Crystal & Symmetry & Functional & Result \\
\hline
genthelvite (Be3O12SSi3Zn4) & - & r²SCAN shifted to the HSE06 gap & refractive index at long wavelengths 1.71; electronic permittivity 2.94; refractive index at 589 nm 1.73; Abbe number 53; onset of direct absorption at 1 per μm 5.99 eV; calculated onset above band gap 0.14 eV \\
LiLaIn2Cl6 & C2/m & r²SCAN+rVV10 shifted to the HSE06 gap & refractive index at long wavelengths 1.96; electronic permittivity 3.85; refractive index at 589 nm 2.03; birefringence at long wavelengths 0.029; birefringence at 589 nm 0.032; Abbe number 19 \\
LiSn(PO4)(OH) & P-1 & r²SCAN shifted to the HSE06 gap & refractive index at long wavelengths 1.75; electronic permittivity 3.06; refractive index at 589 nm 1.79; birefringence at long wavelengths 0.039; birefringence at 589 nm 0.054; Abbe number 27 \\
triclinic C13H14N2O2 & P-1, triclinic & r²SCAN+rVV10 shifted to the HSE06 gap & refractive index at long wavelengths 1.83; electronic permittivity 3.35; refractive index at 589 nm 1.96; birefringence at long wavelengths 0.583; birefringence at 589 nm 0.829; onset of direct absorption at 1 per μm 2.60 eV \\
tetragonal Cl4Fr2Mn & I4/mmm, tetragonal & r²SCAN+U+rVV10 shifted to the HSE06 gap & refractive index at long wavelengths 1.73; electronic permittivity 2.99; refractive index at 589 nm 1.75; birefringence at long wavelengths 0.000; birefringence at 589 nm 0.001; Abbe number 42 \\
monoclinic Bi3PSe3 & P21/m, monoclinic & r²SCAN+rVV10 shifted to the HSE06 gap & refractive index at long wavelengths 4.70; electronic permittivity 22.1; refractive index at 589 nm 5.30; birefringence at long wavelengths 1.348; birefringence at 589 nm 0.624; onset of direct absorption at 1 per μm 0.92 eV \\
monoclinic AsGaRb & C2/m, monoclinic & r²SCAN+rVV10 shifted to the HSE06 gap & refractive index at long wavelengths 3.00; electronic permittivity 8.98; refractive index at 589 nm 3.49; birefringence at long wavelengths 0.484; birefringence at 589 nm 0.746; onset of direct absorption at 1 per μm 1.22 eV \\
C11H8AgN5O3 & P-1 & r²SCAN+rVV10 shifted to the HSE06 gap & refractive index at long wavelengths 1.87; electronic permittivity 3.48; refractive index at 589 nm 1.93; birefringence at long wavelengths 0.397; birefringence at 589 nm 0.454; Abbe number 18 \\
orthorhombic OSrTeZn & Pnma, orthorhombic & r²SCAN shifted to the HSE06 gap & refractive index at long wavelengths 2.29; electronic permittivity 5.24; refractive index at 589 nm 2.43; birefringence at long wavelengths 0.162; birefringence at 589 nm 0.206; Abbe number 12 \\
trigonal Cs2Gd2S3Se & P3m1, trigonal & r²SCAN+rVV10 shifted to the HSE06 gap & refractive index at long wavelengths 2.23; electronic permittivity 4.99; refractive index at 589 nm 2.36; birefringence at long wavelengths 0.068; birefringence at 589 nm 0.094; onset of direct absorption at 1 per μm 3.30 eV \\
monoclinic C6H11Cl3O2 & P21, monoclinic & r²SCAN+rVV10 shifted to the HSE06 gap & refractive index at long wavelengths 1.64; electronic permittivity 2.69; refractive index at 589 nm 1.65; birefringence at long wavelengths 0.034; birefringence at 589 nm 0.035; Abbe number 63 \\
triclinic CrO5Ti2 & P-1, triclinic & r²SCAN+U shifted to the HSE06 gap & refractive index at long wavelengths 2.38; electronic permittivity 5.69; refractive index at 589 nm 2.49; birefringence at long wavelengths 0.140; birefringence at 589 nm 0.295; onset of direct absorption at 1 per μm 1.72 eV \\
triclinic Br12FeY7 & P-1, triclinic & r²SCAN+rVV10 shifted to the HSE06 gap & refractive index at long wavelengths 2.82; electronic permittivity 7.95; refractive index at 589 nm 2.51; birefringence at long wavelengths 0.407; birefringence at 589 nm 0.361; onset of direct absorption at 1 per μm 0.51 eV \\
triclinic C4H6N14Ni & P-1, triclinic & r²SCAN+rVV10 shifted to the HSE06 gap & refractive index at long wavelengths 1.83; electronic permittivity 3.34; refractive index at 589 nm 1.87; birefringence at long wavelengths 0.287; birefringence at 589 nm 0.323; Abbe number 28 \\
RbErO2 & R-3m & r²SCAN shifted to the HSE06 gap & refractive index at long wavelengths 1.82; electronic permittivity 3.32; refractive index at 589 nm 1.85; birefringence at long wavelengths 0.057; birefringence at 589 nm 0.060; Abbe number 44 \\
triclinic C11H4F3NS & P-1, triclinic & r²SCAN+rVV10 shifted to the HSE06 gap & refractive index at long wavelengths 1.89; electronic permittivity 3.58; refractive index at 589 nm 1.97; birefringence at long wavelengths 0.628; birefringence at 589 nm 0.734; Abbe number 15 \\